Bi2Sr4O (I4mm) / r2SCAN+rVV10 / unit cell volume 437.2 Å³ / number of atoms in the cell 14
Sn2ZnCdO6 (R3) / MACE-MPA-0 (machine-learned potential) / volume of the conventional unit cell (hexagonal axes, 30 atoms) 379.7 Å³
ScCaNaF6 (P3) / SevenNet-0 (machine-learned potential) / cell volume V 105.4 Å³ / number of formula units Z 1 / volume per atom 11.71 Å³
scandium(III) bromide (R-3) / GGA-PBE / volume of the unit cell (hexagonal axes, Z = 6) 869.8 Å³ / volume per atom 36.24 Å³
Ga2Pt2ScSr (P-3m1) / HSEsol / unit cell volume (6 atoms) 121.0 Å³ / volume per atom 20.16 Å³
InAlSc6N8 (Pmm2) / PET-OMAD-S (machine-learned potential) / unit-cell volume 175.9 Å³ / number of formula units Z 1
In4P3Bi (P-43m) / LDA / conventional cell volume 218.7 Å³ / number of formula units Z 1
Mn2Cu7O8 (P-1) / r²SCAN / volume of the unit cell 216.2 Å³ / number of formula units Z 1
LaYAu2Si2 (P-3m1) / r²SCAN / volume of the unit cell 131.8 Å³ / number of atoms in the cell 6
silver indium ditelluride (C2/m) / LDA / conventional cell volume 205.8 Å³ / number of formula units Z 2
Pb5S3Se2 (R-3m) / HSE / unit-cell volume (hexagonal axes) 830.0 Å³ / number of formula units Z 3
B19 TiPt (Pmma) / LDA / unit cell volume 59.06 Å³ / number of atoms in the cell 4
Zn2CaCs2Se3S (Cm) / HSE / volume of the unit cell (18 atoms) 530.6 Å³
IrLiSSe (R3m) / r²SCAN / unit cell volume (hexagonal axes, 12 atoms) 253.5 Å³ / volume per atom 21.13 Å³
HfSbTe (Immm) / HSE / volume of the conventional unit cell (Z = 4) 301.2 Å³
Sn4ZrS7Se3 (P3m1) / rev-vdW-DF2 / volume of the conventional unit cell (Z = 1) 356.9 Å³
Al5NiCo2Ir2 (C2/m) / GGA-PBEsol / volume of the unit cell (Z = 2) 247.6 Å³
OsCaS3 (Pnma) / GGA-PBE / cell volume V (Z = 4) 373.7 Å³
Sn2Rb2O3 (R-3m) / r2SCAN+rVV10 / unit cell volume (hexagonal axes) 475.0 Å³ / number of formula units Z 3
WCuS4 (P-1) / GGA-PBE / volume of the unit cell 233.2 Å³ / number of atoms in the cell 12 / volume per atom 19.44 Å³
GdTeF (Pnma) / PBE+U / unit-cell volume 316.9 Å³ / number of formula units Z 4
Ag2Ca3F8 (P2/m) / PET-MAD-S 1.6 (machine-learned potential) / unit cell volume (Z = 1) 235.0 Å³ / volume per atom 18.08 Å³
Zn3Si4H4Br6 (P-3m1) / r2SCAN+rVV10 / volume of the unit cell (Z = 1) 358.9 Å³
Ni2CoFe (F-43m) / GGA-PBE / cell volume V 179.1 Å³ / number of atoms in the cell 16
Ga2Al2PSb3 (Cm) / r²SCAN / volume of the conventional unit cell 427.9 Å³ / number of formula units Z 2
AlCo3 (I4/mmm) / GGA-PBEsol / conventional cell volume (8 atoms) 87.82 Å³ / volume per atom 10.98 Å³
Y2CaTe4 (P2/m) / r²SCAN / volume of the conventional unit cell 244.3 Å³ / number of atoms in the cell 7
Mo2SeTe3 (P3m1) / rev-vdW-DF2 / unit-cell volume 145.6 Å³ / number of formula units Z 1
InCu3Sr2O7 (Pmmm) / PET-MAD-S 1.6 (machine-learned potential) / unit cell volume (13 atoms) 158.3 Å³ / volume per atom 12.18 Å³
NaMg4V3O12 (I-42d) / r²SCAN / volume of the unit cell 904.8 Å³ / number of atoms in the cell 80 / volume per atom 11.31 Å³
Mo5Nb (Cmmm) / r²SCAN / unit cell volume (12 atoms) 191.8 Å³
Ba2HfZrSe6 (P-3m1) / GGA-PBEsol / conventional cell volume (10 atoms) 274.3 Å³